First-principles data

## tetragonal CaAg2S2 (space group I4/mmm)
WC results
average electron effective mass: 0.14 m₀

## C5H8Te3 (space group C2/c), at 6 GPa
HSE06+D3 results
average electron effective mass: 0.32 m₀

## rhombohedral Pb7S5SeTe (space group R3m)
DFT-PBEsol results
remark: doubtful: the gap is so narrow that the bands may be inverted
average electron effective mass: 0.12 m₀

## rhombohedral Cs2SrS2O8 (space group R-3m)
DFT-PBEsol results
average electron effective mass: 0.46 m₀

## trigonal BaZnSbH (space group P3m1)
DFT-r2SCAN results
average electron effective mass: 0.18 m₀

## tetragonal Ra3CaF8 (space group I4/mmm)
DFT-r2SCAN results
average electron effective mass: 0.52 m₀

## tetragonal RaReO4 (space group I41/a)
DFT-r2SCAN results
average electron effective mass: 5.10 m₀

## rhombohedral NaRhSeS (space group R3m)
DFT-r2SCAN results
average electron effective mass: 0.36 m₀

## monoclinic C14H6AgN7O3 (space group Cm)
r2SCAN+rVV10 results
average electron effective mass: 4.20 m₀

## Mg2NbN3 (space group C2/m)
DFT-r2SCAN results
average electron effective mass: 0.45 m₀

## rhombohedral La2ZnPdO6 (space group R-3)
DFT-r2SCAN results
average electron effective mass: 1.40 m₀

## monoclinic V3O4F2 (space group Pc)
r2SCAN+U results
average electron effective mass: 3.00 m₀

## triclinic Y6FeBr10 (space group P-1)
r2SCAN+rVV10 results
average electron effective mass: 2.00 m₀

## rhombohedral BaIn2PbO6 (space group R-3)
DFT-PBEsol results
average electron effective mass: 0.35 m₀

## cubic Fr2NaAsBr6 (space group Fm-3m)
r2SCAN+rVV10 results
average electron effective mass: 0.44 m₀

## rhombohedral trimethylamine borane (space group R3m)
r2SCAN+rVV10 results
average electron effective mass: 1.40 m₀